Computed values

When the (110) surface plane of ZrZnN2 (space group Pna2_1) is calculated with r²SCAN (remark: may be polar), the E_surf is 1.68 J m⁻².
We ran r²SCAN on the (20-23) surface plane of CuBaSi (space group P6_3/mmc) and found that its E_surf is 0.73 J m⁻².
We ran r²SCAN+rVV10 on the (01-12) surface plane of Sr3NaSbO6 (space group R-3c) and found that its E_surf is 1.31 J m⁻².
We ran r²SCAN+rVV10 on the (203) surface of KGaSb4 (space group Pnma) (remark: may be polar) and found that its E_surf is 0.58 J m⁻².